{"formula": "Ba2AgGa4Sn3", "sg": "P-4m2", "xc": "r²SCAN", "enthalpy of formation [eV per atom]": -0.4}
{"formula": "Ru(0001) (P63/mmc)/MgAl2Se4(0001) (R-3m)", "xc": "r2SCAN+rVV10", "remark": "this method failed a lab check: work of separation", "interface separation energy [J/m2]": 0.65}
{"formula": "SrCuIrO6", "sg": "C2", "xc": "r²SCAN", "first-neighbor distance r(Ir–O) [angstrom]": 1.79, "first-neighbor distance r(Cu–O) [angstrom]": 1.81, "first-neighbor distance r(Sr–O) [angstrom]": 2.48}
{"formula": "Y3FeIn3Ge2", "sg": "P-62m", "xc": "r²SCAN", "computed electronic band gap [eV]": 0.0}
{"formula": "PdPtB", "sg": "Cm", "xc": "TM", "remark": "doubtful: it includes the strain energy of another functional's geometry", "enthalpy of formation [eV per atom]": -0.2}
{"formula": "La4Ni3Bi8", "sg": "P-4m2", "case": "Pb-on-Bi substitution (PbBi) (site 2 of 4), substitution level 1/16", "xc": "PET-MAD-S 1.6 (machine-learned potential)", "ΔE_sub [eV]": 0.4}
{"formula": "SrRuGe3", "sg": "I4mm", "xc": "r²SCAN", "Sr 4d partial density of states at the Fermi level per eV per Sr atom": 0.40, "Ru 4d partial density of states at the Fermi level per eV per Ru atom": 0.90, "Ge 4s partial density of states at the Fermi level per eV per Ge atom": 0.056, "Ge 4p partial density of states at the Fermi level per eV per Ge atom": 0.36}
{"formula": "Ba2Pt4GaSb3", "sg": "P-4m2", "xc": "r²SCAN", "zz component of the Ba electric-field-gradient tensor in its principal axis system [×10²¹ V/m²]": -0.85, "magnitude of the Ba quadrupole coupling constant [MHz]": 4.83, "highest ν_NQR(Ba) [MHz]": 2.44, "zz component of the Ga electric-field-gradient tensor in its principal axis system [×10²¹ V/m²]": -2.13, "quadrupole asymmetry parameter for gallium": 0.00}